{"formula": "monoclinic Ag1 Al1 Cs1 F6", "sg": "C2", "xc": "r2SCAN+SOC", "ΔHf [eV per atom]": -2.80}
{"formula": "CuInTe2", "sg": "I-42d", "xc": "DFT (r2SCAN)", "ΔHf [eV per atom]": -0.36, "lab value": "formation enthalpy = -107.1 kJ/mol"}
{"formula": "trigonal Cl6 Ga1 Ge1 Rb1", "sg": "P312", "xc": "DFT (r2SCAN)", "ΔHf [eV per atom]": -1.37}
{"formula": "monoclinic Ag5 Cu1", "sg": "Cm", "xc": "DFT (r2SCAN)", "ΔHf [eV per atom]": 0.07}
{"formula": "tetragonal Al1 Sb3 Zr2", "sg": "P-4m2", "xc": "PET-MAD-S 1.6 (machine-learned potential)", "ΔHf [eV per atom]": -0.64}
{"formula": "RhCo2Ni2Al5", "sg": "P4/mmm", "xc": "hybrid DFT (HSE06)", "ΔHf [eV per atom]": -0.73}
{"formula": "tetragonal ordered Mg1.5Zn0.5Ag", "sg": "P4/mmm", "xc": "vdW-DF", "ΔHf [eV per atom]": -0.20}
{"formula": "trigonal Cl8 Fr1 Tl3", "sg": "P-3m1", "xc": "r2SCAN+rVV10", "ΔHf [eV per atom]": -1.15}